Simulation summary

orthorhombic Ba₃Er₂P₄S₁₆ (Pbcn, No. 60)
functional: r2SCANh
remark: 4f levels left out
computed band gap: 3.41 eV

t-zirconia, Ni interstitial, defect formation energy minimized over growth conditions
functional: r2SCAN with HSE06 band edges
remark: further charges may be stable
defect formation energy with E_F halfway between the VBM and CBM: 2.20 eV

monoclinic Sc₅S₆ (C2/m, No. 12)
functional: DFT (r2SCAN)
wavelength of the dip in R(λ): 560 nm
reflectivity at the dip wavelength: 6 %

orthorhombic Al₂SnS₄ (Cccm, No. 66)
functional: DFT (r2SCAN)
energy separation between the two highest valence bands: 0.60 eV

monoclinic Ni₃Sn₄(001)/cubic LuMg(100) interface
functional: r2SCAN+rVV10
work per unit area to separate the interface into two free surfaces: 2.71 J/m²
shortest interfacial contact distance: 2.49 Å
contact potential difference Φ(film) − Φ(substrate): 1.22 eV

orthorhombic NaPbFeO₄ (Pmc2₁, No. 26)
functional: hybrid DFT (HSE06)
largest sphere-integrated Fe moment magnitude: 4.05 μ_B

W2Ru5SiB2 (P4/mbm)
functional: DFT (r2SCAN)
absorption cross section per particle volume (C_abs/V) for a small sphere immersed in water, 400 to 700 nm: 8.4 μm²/μm³
absorption cross section per particle volume (C_abs/V) for a small sphere immersed in water, 700 to 1350 nm: 3.0 μm²/μm³

Li2O2 (P-62m), electrons
functional: HSE06 with spin–orbit coupling
Seebeck coefficient S at T = 300 K and doping concentration 1e+18 cm⁻³: -640 uV/K
Seebeck coefficient S at T = 300 K and doping concentration 1e+19 cm⁻³: -442 uV/K
Seebeck coefficient S at T = 300 K and doping concentration 1e+20 cm⁻³: -252 uV/K
Seebeck coefficient S at T = 300 K and doping concentration 1e+21 cm⁻³: -102 uV/K